First-principles data

| Compound | Symmetry | Method | Cell volume [Å³] | Number of atoms in the cell |
|---|---|---|---|---|
| tetragonal zirconium vanadium niobium antimonide (ZrVNbSb) | I4/mmm | DFT-PBEsol | 292.4 | 16 |